Simulation summary

Crystal, Space group, Functional, Remark, "E_mix (ref. LaRhGe3 and LaNiGe3, both I4mm) [meV/atom]"
La2NiRhGe6, Amm2, LAK, doubtful: it includes the strain energy of another functional's geometry, -1.178